Compound & Symmetry & Method & Result \\
\hline
Be2Ge & Fm-3m & r2SCAN & conventional cell volume 153.7 Å³; number of atoms in the cell 12; volume per atom 12.81 Å³ \\
cubic Hf2CuAl & Fm-3m & PBEsol & conventional cell volume (16 atoms) 277.4 Å³ \\